Calculations on electrons in the conduction band of CuInSeS (I2_12_12_1) with r2SCAN + SOC (remark: The undoped crystal's own electrons and holes change the coefficient by 10 μV/K or more up to 10¹⁸ per cm³ at 600 K and up to 10¹⁹ at 900 K, and the second set's often at heavier doping and lower temperature too. Those values hang on the gap, and on giving electrons and holes the same relaxation time. r2SCAN usually makes a gap too narrow. HSE06 gives these bands a gap of 0.97 eV) yield a maximum power factor divided by relaxation time at 300 K of 0.79 ×10¹⁰ W/(m K² s), a maximum power factor divided by relaxation time at 600 K of 2.4 ×10¹⁰ W/(m K² s) and a maximum power factor divided by relaxation time at 900 K of 4.9 ×10¹⁰ W/(m K² s).